crystal  symmetry  system  functional  remark  total spin moment m<sub>s</sub> of the cell [μB]  maximum local spin moment [μB]
ordered ZnS<sub>0.125</sub>Se<sub>0.875</sub>  P1, No. 1  neutral zinc vacancy (V<sub>Zn</sub>) (site 4 of 6), 32-atom host supercell  r2SCAN meta-GGA  doubtful: the moment doesn't fit the electron count, so bands are partly filled on this k-mesh  0.680  0.166
Ga<sub>3</sub>Al<sub>2</sub>N<sub>4</sub>P  Cm, No. 8  mercury at the aluminum position (Hg<sub>Al</sub>) (site 1 of 2), 1 out of 6  TASK  doubtful  0.336  0.058
Li2CrF6  P42/mnm  neutral F vacancy (site 1 of 2), 36-atom cell  LDA+U  -  9  2.603
monoclinic Gd<sub>2</sub>O<sub>3</sub>  C2/m, No. 12  scandium at the gadolinium position (Sc<sub>Gd</sub>) (site 1 of 3), 8.33% Sc doping  TASK  -  77  6.750